Computed values

Rh₂AgZn₃ (P4/mmm, no. 123) by r²SCAN → e-ph resistivity at 300 K (I ∥ ab) 5.416 micro-ohm cm, phonon contribution to the c-axis resistivity at 300 K 7.708 micro-ohm cm, electron-phonon mass enhancement parameter λ 0.143, electronic mean free path at T = 300 K 26.06 nm
La₂PtCuGe₂ (P-6m2, no. 187) by r²SCAN → e-ph resistivity at 300 K (I ∥ ab) 43.80 micro-ohm cm, phonon contribution to the c-axis resistivity at 300 K 891.5 micro-ohm cm, electron-phonon mass enhancement parameter λ 0.637, electronic mean free path at T = 300 K 5.158 nm
AlB2-type TiB₂ (P6/mmm, no. 191) by r²SCAN (remark: doubtful: two programs disagree under PBEsol) → e-ph resistivity at 300 K (I ∥ ab) 6.286 micro-ohm cm, phonon contribution to the c-axis resistivity at 300 K 7.932 micro-ohm cm [lab value: resistivity 6.4 μΩ cm (single crystal, 298 K), resistivity 6.5 μΩ cm (single crystal, along c, 293 K)]
TaV5C3 (R3) by r²SCAN → e-ph resistivity at 300 K (I ∥ ab) 27.78 micro-ohm cm, phonon contribution to the c-axis resistivity at 300 K 22.96 micro-ohm cm, electron-phonon mass enhancement parameter λ 0.175, electronic mean free path at T = 300 K 10.56 nm
Ni₃In₂Sn (P6/mmm, no. 191) by r²SCAN → e-ph resistivity at 300 K (I ∥ ab) 18.56 micro-ohm cm, phonon contribution to the c-axis resistivity at 300 K 4.597 micro-ohm cm, electron-phonon mass enhancement parameter λ 0.204, electronic mean free path at T = 300 K 14.44 nm